Ba2AlNbO6 in Fm-3m by AM05 -> ε∞ (isotropic average) 4.982, mean long-wavelength refractive index 2.232, refractive index difference ne − no 0.000
NH4CuPO4·H2O in No. 31 by r²SCAN+rVV10 -> crystal density 2.79 g/cm3
NdBr3 in Cmcm by r²SCAN+rVV10 -> K/G 1.73, longitudinal wave velocity 2.95 km/s, transverse sound velocity 1.69 km/s, Debye velocity 1.87 km/s, T_Debye 180 K, minimum phonon thermal conductivity 0.37 W m⁻¹ K⁻¹
MgSn2Te3 in Fddd by HSE06 -> calculated smallest valence-to-conduction band separation at the same k-point 0.84 eV, calculated SOC-corrected band gap 0.64 eV, calculated min. direct gap (incl. SOC) 0.78 eV
BiInO3(100) (Pna21) on a KO(110) (Cmce) substrate by r²SCAN+rVV10 with HSE06 band edges -> VBO (film − the substrate) -0.83 eV
Bi2 Ca1 Pt2 in No. 11 by r²SCAN+rVV10 -> plasma energy 3.92 eV, rms band velocity at the Fermi level 5.78 ×10⁵ m/s, ρ0λ product 19.8 ×10⁻¹⁶ Ω m², lowest plasma frequency ωp 2.35 eV, maximum plasma energy ħω_p 4.59 eV, figure of merit ρλ along the optimal transport axis 14.1 ×10⁻¹⁶ Ω m²
F1 La1 O3 Si1 in No. 190 by r2SCAN -> bulk modulus B 113 GPa
Ca4 P8 Sr1 in No. 12, C_P defect, site 4i at 0.45 0 0.34 by r²SCAN with HSE06 band edges -> no. of unpaired electrons for defect charge +3 0.00, no. of unpaired electrons for defect charge +2 1, no. of unpaired electrons for defect charge +1 0.00, no. of unpaired electrons for defect charge 0 1, no. of unpaired electrons for defect charge -1 0.00
Np1 Sc3 Se8 Tl3 in No. 166 by HSE06 -> calculated energy band gap 1.0 eV
CrPd9Au2 in I4/mmm by r2SCAN -> lattice parameter a 5.575 angstrom, lattice constant c 23.70 angstrom, crystal density 12.66 g/cm3, mean nearest-neighbor separation 2.759 angstrom
Li1 Na3 S6 U2 in No. 12 by r2SCAN -> average Bader charge of Na 0.87 e, average Bader charge of Li 0.92 e, average Bader charge of U 2.10 e, average Bader charge of S -1.29 e
P1 Pb1 Rb1 S4 in No. 62 by r²SCAN+rVV10 -> electric field gradient Vzz at Rb 4.11 ×10²¹ V/m², EFG asymmetry parameter η at the Rb site 0.45, Rb quadrupolar coupling constant CQ (absolute value) 13.3 MHz, highest NQR transition frequency for Rb 6.86 MHz, electric field gradient Vzz at Pb 15.3 ×10²¹ V/m², EFG asymmetry parameter η at the Pb site 0.43
Sr5Ag2N in Fmmm by r²SCAN+rVV10 -> nearest-neighbour bond length d(Sr–N) 2.60 angstrom, nearest-neighbour spacing d(Ag–Ag) 2.91 angstrom
Ba2 Hf1 Mg1 Se5 (100) in No. 36, terminated by Ba2 Hf1 Mg1 Se5 over Ba2 Hf1 Mg1 Se5, from the bulk band edges by HSE06 -> E_vac − E_VBM 5.2 eV
LiScSn in F-43m by r2SCAN -> bulk modulus B 56 GPa
Ir1 Rh6 V2 in No. 12 by r2SCAN -> average Bader charge of V 1.27 e, average Bader charge of Rh -0.32 e, average Bader charge of Ir -0.60 e
LaBiO4 in C2/c, Mg on La's site by DD-RSH-CAM (remark: further charges may be stable) -> (3+/2+) triple donor level above the valence band 1.71 eV, (3+/2+) triple donor level below the conduction band 1.73 eV, (2+/+) double donor level above the valence band 2.01 eV, (2+/+) double donor level below the conduction band 1.42 eV, (+/-) transition level above the valence band 2.06 eV, (+/-) transition level below the conduction band 1.37 eV
Ge5 Lu3 Sc3 Si1 V6 in No. 44 by r2SCAN -> formation energy per atom -0.7 eV/atom
Mo4 S5 Se2 Te1, ultrathin sheet by HSE06 -> lattice parameter a 3.228 angstrom, unit cell dimension b 11.13 angstrom, thickness t measured between outermost atomic centres 3.654 angstrom
Cs1 I5 Li1 Y1 in No. 15 by r²SCAN+rVV10 -> formation energy per atom -1.6 eV/atom
S2 Ta3 in No. 139 by vdW-DF-cx -> calculated energy band gap 0.0 eV
Mo2 Na1 O8 Yb1 in No. 82 by r2SCAN -> ΔE_hull 0.0 meV/atom, E_coh per atom 5.61 eV/atom, crystal density 5.81 g/cm3, spin-orbit-corrected formation energy per atom -2.524 eV/atom
VO2 in I4/m, at 300 K by r²SCAN+U -> median vg of heat-carrying phonons along the direction of lowest κ 3.4 km/s, median lifetime of phonons carrying heat along the worst-conducting direction 34 ps
diarsenic triselenide in No. 2, H_i defect by HSE06 -> (+/-) transition level above the valence band 1.04 eV, (+/-) transition level below the conduction band 0.86 eV
MgGa2/GaN(10-10) Schottky contact by r²SCAN with HSE06 band edges (remark: this method failed its lab check) -> n-type Schottky barrier 1.33 eV, p-type Schottky barrier 1.82 eV
GaSe(0001) (P63/mmc) on a MgAl2Se4(0001) (R-3m) substrate by r²SCAN+rVV10 with HSE06 band edges -> VBO (film − the substrate) -0.10 eV, CBO (film − the substrate) -0.27 eV
Hf1 Ru1 Ti1 in No. 74 by r2SCAN -> product of resistivity and electron mean free path along the least favourable axis 18.5 ×10⁻¹⁶ Ω m²
ZnIrF6 in R-3, (01-12) surface, ending in F over 2 F by r2SCAN -> γ_surf 0.3 J/m^2
Fe2 Zn1 Zr2 in No. 71 by r2SCAN -> average volume per atom 17 Å³/atom
Ta1 Zr7 in No. 225 by r2SCAN -> real part of the dielectric function at 633 nm -6.5, imaginary part of the dielectric function at 633 nm 18
In1 Sn4 Sr1 in No. 71 by PBEsol -> formation energy per atom -0.3 eV/atom
Cs2PbBr3F in Immm by HSE06 -> calculated energy band gap 3.3 eV